Calculated properties

Within r2SCAN+rVV10, α-In2Se3 monolayer (octahedral In down) supported on Ir(111) (remark: the sheet didn't stay whole) is found to have a unrelaxed work of separation of 1.783 J/m², a spacing of 2.417 Å, a work function of the contact of 5.633 eV and a change of vacuum level on adding the sheet of -1.616 eV.

tetragonal AlZn2MgBa (I4mm) was studied in r²SCAN, where its colour CIELAB (L*) equals 83, its colour CIELAB (a*) equals 6, its colour CIELAB (b*) equals 8 and its colour CIELAB (C*) equals 10.

A sodium-site vacancy (V_Na) in tetragonal NaCsTe (P4/nmm) (at the defect's most favorable μ limit) was studied in r2SCAN+rVV10 with HSE06 band edges (remark: further charges may be stable), where its formation energy with Fermi level in mid gap equals 0.34 eV.

Within r²SCAN, rhombohedral ditantalum boride (R3m) (lattice parameters set to Zr2B values) is found to have a resistivity times mean free path, ρλ (along c) of 26.44 10⁻¹⁶ Ω m².

Within r²SCAN, monoclinic Ga3Ni2La2 (C2/m) is found to have a states at the Fermi level of 0.66 per eV per atom.

monoclinic magnesium metavanadate (110) (C2/c) (terminated by O (out of VO), with V (out of VO) and O beneath) was studied in r²SCAN, where its filled surface states above valence top equals 0.32 eV and its tensile surface stress averaged over directions equals 0.6 N/m.

Ti2RhCu (P4/mmm) was studied in r²SCAN, where its unscreened plasma energy of free electrons equals 3.10 eV, its least unscreened plasma energy over polarisations equals 2.70 eV, its lowest plasmon equals 13.44 eV, its plasmonic quality −ε1/ε2 at 633 nm equals 0.17, its sunlight absorbed by an opaque piece equals 43 % and its daylight through a 10 nm film equals 33 %.

Within HSE06, CsSrTiI6 (P1) is found to have a theoretical band gap of 2.36 eV.

Within HSE06+SOC, mobile holes (h⁺) in orthorhombic ZnMgTe2 (Pmn2_1) is found to have a Seebeck coefficient at 600 K (doping 1e+18 per cm³) of 586 μV/K, a Seebeck coefficient at 600 K (doping 1e+19 per cm³) of 390 μV/K, a Seebeck coefficient at 600 K (doping 1e+20 per cm³) of 204 μV/K and a Seebeck coefficient at 600 K (doping 1e+21 per cm³) of 66 μV/K.

Within r²SCAN, cubic InCr4Mo (F-43m) (lattice parameters set to MoCr4Al values) is found to have a density of states within about 0.2 eV of the Fermi level of 0.564 states/eV per atom, a shear modulus (Hill average) of 117.9 GPa, a Young's modulus (Hill average) of 311.6 GPa, an elastic constant C11 of 430.3 GPa, an elastic constant C12 of 220.2 GPa and an elastic constant C44 of 127.4 GPa.

Within r²SCAN, tetragonal Cu2MnSrBaAs2O2 (I4mm) is found to have a plasma frequency of 2.62 eV, a rms Fermi velocity of 4.03 ×10⁵ m/s, a resistivity times mean free path of 30.8 ×10⁻¹⁶ Ω m², a lowest plasma frequency of 1.11 eV, a highest plasma frequency of 3.11 eV and a resistivity times mean free path along best axis of 22.4 ×10⁻¹⁶ Ω m².

trigonal Cu2Sn2Ca3As4 (P-3m1) was studied in LDA, where its density of states within about 0.4 eV of the Fermi level equals 0.125 states/eV per atom.